Calculated properties

DFT-PBEsol gives antifluorite lithium sulphide (No. 225) (uniaxially strained by -3% along [111]) a calculated band gap of 3.1 eV.

DFT-r2SCAN gives Rb3Ag2Cu2O8 (No. 2) a net magnetic moment μ of 0.1 μB/atom.

PET-OMAD-S (machine-learned potential) predicts that CaCd2P2 (C2/m) has a G_H of 34.80 GPa, a polycrystalline Young's modulus (Hill) of 87.81 GPa, a Poisson's ratio (Hill) of 0.262, a longitudinal acoustic velocity (polycrystalline average) of 4.637 km s⁻¹, a transverse wave speed c_T in a polycrystalline solid of 2.634 km s⁻¹ and a Debye temperature from elastic constants of 312.8 K.

r2SCAN+rVV10 gives ScOs2Sb (No. 225) a D_calc of 14.14 g/cm3, an energy above the convex hull of competing phases of 346 meV per atom, a cohesive energy E_c of 6.27 eV/atom and a total DOS at the Fermi energy of 0.01 per eV per atom.

DFT-HSE06 gives NaAuSe (No. 62) a calculated band gap of 2.4 eV.

DFT-PBEsol predicts that Na2Ca(CO3)2 (P1) (remark: without LO-TO splitting) has a top zone-centre optical mode of 1446 cm⁻¹.

PBEsol+DMFT at 600 K, paramagnetic gives LaBiMn2O6 (R32) (double counting: following, kelvin: 600) a PM-state E_gap (DMFT) of 0.0 eV, a largest dynamically screened local magnetic moment along a single axis in the paramagnetic phase (DMFT) of 3.9 μ_B and a maximum root-mean-square z component of the instantaneous local moment in DMFT of 3.99 μ_B.

DFT-r2SCAN predicts that Ca2MgF6 (No. 149) has a volume of 14 Å³/atom.